DFT results

[r²SCAN+rVV10] LiPuI4 in P2/m: cell volume (Z = 1) = 228.1 Å³, volume per atom = 38.01 Å³
[PBE] Sc3SiC in Pm-3m: cell volume = 86.60 Å³, number of atoms in the cell = 5
[r2SCAN] FeMn₃Zr₂ in Ama2, No. 40: cell volume (24 atoms) = 385.0 Å³
[r2SCAN] PbCoMnZr in F4̄3m, No. 216 (remark: not the ground state; doubtful: the cells may be in different spin or electronic states, so their differences needn't come from the stated change): cell volume (Z = 4) = 276.5 Å³, volume per atom = 17.28 Å³
[r2SCAN] AuNiB in P3̄m1, No. 164: cell volume (Z = 2) = 69.36 Å³
[PBEsol] Au₃MnTi₄ in P4/mmm, No. 123: cell volume (8 atoms) = 123.9 Å³
[PBE] SnSi3Ge4 in Fmm2: cell volume = 760.9 Å³, number of formula units Z = 4, volume per atom = 23.78 Å³
[r2SCAN] GaFeB in Pnma, No. 62: cell volume (12 atoms) = 121.9 Å³
[SevenNet-l3i5 (machine-learned potential)] Zn₇S₃Se₂Te₂ in Imm2, No. 44: cell volume (28 atoms) = 663.6 Å³, volume per atom = 23.70 Å³
[PET-OMAD-S (machine-learned potential)] NbTaSi in P3m1, No. 156: cell volume = 51.79 Å³, number of formula units Z = 1
[PBEsol] PdBaSi in P2₁3, No. 198: cell volume = 291.3 Å³, number of formula units Z = 4, volume per atom = 24.28 Å³
[HSE06] Sn₃MnNa₂O₈ in R3m, No. 160: cell volume (hexagonal axes, 42 atoms) = 595.6 Å³